Calculated properties

actinium oxide (Ac2O3) (P-3m1), at 12 GPa; r²SCAN; frequency of the lowest Γ-point optical mode (negative values denote imaginary frequencies): 92.30 cm⁻¹
Sc3TiSn2N2 (P3m1); r²SCAN; total DOS at the Fermi energy calculated with SOC: 0.36 per eV per atom
BaLi2MnO8V2 (P-3), at 300 K; r2SCAN+U; frequency at 50% cumulative lattice thermal conductivity for 100 nm grains: 72 cm⁻¹; frequency at 90% cumulative lattice thermal conductivity for 100 nm grains: 312 cm⁻¹
AuFeNi6 (P4/mmm); r²SCAN; local magnetic moment on Fe: 3.13 Bohr magnetons; local magnetic moment on Au: 0.04 Bohr magnetons
CaIrAl (Pbcm); r²SCAN; orbital-resolved DOS at EF for Ca 3d (eV⁻¹ per Ca atom): 0.20; orbital-resolved DOS at EF for Ir 5d (eV⁻¹ per Ir atom): 0.35; orbital-resolved DOS at EF for Al 3p (eV⁻¹ per Al atom): 0.38
GeMoN4Na2 (I-4); r2SCAN+D3(BJ)-ATM; frequency of the lowest Γ-point optical mode (negative values denote imaginary frequencies): 132.9 cm⁻¹; average electronic part of the relative permittivity: 5.220; mean long-wavelength refractive index: 2.285; ne − no: 0.024
Co4FeNi (P3m1); LAK; density of states N(E) averaged over approximately EF ± 0.2 eV: 0.672 states/eV per atom; spin polarization P close to the Fermi level: -64.88 %; largest on-site spin moment: 2.854 Bohr magnetons
film of cubic MgSe(100) on tetragonal Si3Ge(110) [diamond structure (100)]; r2SCAN+rVV10 with HSE06 band edges; valence band step from Si3Ge to MgSe: -1.55 eV; conduction band step from Si3Ge to MgSe: 0.158 eV
AgCuScY (P4mm), neutral Y antisite on the Sc site, 32-atom cell, from the pure elements; PET-MAD-S 1.6 (machine-learned potential); formation energy E_f: 0.09 eV
Na7Al(CO3)2(HCO3)2F4 (P-1); r²SCAN; absolute value of the nuclear quadrupole coupling constant of hydrogen: 0.129 MHz; highest NQR transition frequency for H: 0.104 MHz
Ca2Mg6Zn3 (P-62m); r²SCAN; free-carrier plasma energy without interband screening: 5.20 eV; lowest of the three principal unscreened plasma energies: 4.41 eV; lowest-energy plasmon: 10.69 eV; negative of the ratio of the real to the imaginary part of the permittivity at 633 nm: 2.6; solar absorptance αs (opaque): 19 %; VLT (10 nm film): 43 %
CuMn5Se8 (F-43m); r²SCAN; net magnetic moment μ: 1.43 Bohr magnetons per atom
N4Sc2W (Cmcm); r²SCAN; volumetric mass density: 6.32 g/cm³; cohesion energy: 6.40 eV/atom
CdCePd6 (P4/mmm); r²SCAN; ε′(633 nm): 5.9; ε2 at 633 nm: 22
MoS4 (P1); r2SCAN+rVV10; net magnetic moment μ: 0.00 Bohr magnetons per atom
Br5ClCrCs2 (I4mm), +1.2% biaxial strain in the (001) plane; rev-vdW-DF2+U; net magnetic moment μ: 0.30 Bohr magnetons per atom
V2ReS6 (Cm); vdW-DF-C09; formation energy per atom: -1.23 eV/atom
Sr2PtZn4Ge3 (P-4m2); r²SCAN; imaginary part of the dielectric constant due to interband transitions at 0.5 eV: 48; imaginary part of the dielectric constant due to interband transitions at 0.75 eV: 23; imaginary part of the dielectric constant due to interband transitions at 1 eV: 23; imaginary part of the dielectric constant due to interband transitions at 1.25 eV: 19; imaginary part of the dielectric constant due to interband transitions at 1.5 eV: 12; imaginary part of the dielectric constant due to interband transitions at 2 eV: 22
NaO8PuS2 (I-4); r2SCAN shifted to the HSE06 gap; direct absorption onset at α = 1 μm⁻¹: 3.62 eV; calculated absorption onset relative to the band gap: 0.07 eV; direct absorption onset at α = 10 μm⁻¹: 6.66 eV; coefficient of direct absorption for 589 nm light: 0.00 per μm; η_max of an ideal 0.5 μm thick solar cell (direct transitions only): 0.6 %
F6GaRu (R-3); r²SCAN; mean atomic volume: 11.9 A^3/atom
Ca2P2S6 (P2_1/c), P vacancy; r2SCAN with HSE06 band edges; ZPL energy for hole capture by the -1 charge state: 2.19 eV; reorganization energy for hole capture by the q = -1 defect: 0.76 eV; Eem (radiative h⁺ capture, initial charge -1): 1.42 eV; spectral width of the emission at T = 300 K (h⁺ capture, initial q = -1): 0.48 eV
Au6GaIn (P4/mmm); r²SCAN; average imaginary part of the interband relative permittivity (800–2500 nm): 23
Al2InLa5 (I4/mcm); r²SCAN; product of resistivity and electron mean free path along the least favourable axis: 47.5 ×10⁻¹⁶ Ω m²; current spin polarisation P: 24 %
AgGaSSe (Cc); r²SCAN; 44 component of the elastic stiffness tensor in Voigt notation: 23.0 GPa; 55 component of the elastic stiffness tensor in Voigt notation: 23.5 GPa; 66 component of the elastic stiffness tensor in Voigt notation: 14.0 GPa; 15 component of the elastic stiffness tensor in Voigt notation: -6.1 GPa; 25 component of the elastic stiffness tensor in Voigt notation: 1.0 GPa; 35 component of the elastic stiffness tensor in Voigt notation: -3.7 GPa
CuMg2V2O8 (P21/c); r²SCAN; copper 3d occupation number per atom: 9.2; centre of gravity of the occupied Cu 3d states with respect to the top of the valence band: -1.95 eV; vanadium 3d occupation number per atom: 2.9; centre of gravity of the occupied V 3d states with respect to the top of the valence band: -3.81 eV; oxygen 2p occupation number per atom: 5.0; centre of gravity of the occupied O 2p states with respect to the top of the valence band: -2.94 eV
CsO4Rb2Tc (I-4); HSE; mean atomic volume: 23.1 A^3/atom
Li3PaS6U2 (C2/m); r²SCAN; total DOS at the Fermi energy calculated with SOC: 0.25 per eV per atom
Ba4NaO12Sb3 (Im-3m), substitutional K on the Ba site; r2SCAN with HSE06 band edges (remark: further charges may be stable); zero-phonon line for electron capture in charge state 0: 2.88 eV; relaxation energy E_rel (electron capture, initial charge 0): 0.98 eV; average phonon energy ⟨ħω⟩ for electron trapping at a defect of charge 0: 57 meV; lower bound on the HR factor for electron capture at charge 0: 17.3; classical NMP barrier (e⁻ capture, initial charge state 0): 0.91 eV; emission peak energy for radiative electron capture in charge state 0: 1.90 eV
P14SnZn (Pnma); r²SCAN; bulk modulus B: 22.6 GPa
AgGaSeTe (I2_12_12_1); the study of doping limits (r2SCAN+rVV10, against HSE06's band edges); n-type dopability limit below the conduction-band minimum (CBM): 0.45 eV; E_pin(p-type) − E_VBM: -0.06 eV
ferroelectric orthorhombic HfO2(100) on a tetragonal ZnGa2S4(100) substrate; r2SCAN+rVV10; work of separation: 1.26 J m-2; minimum distance across the interface d_min: 1.79 Å; interface dipole Δ: -0.781 eV
Mg4Mn4Sn3Ge (I4mm); SCAN; net magnetic moment μ: 1.27 Bohr magnetons per atom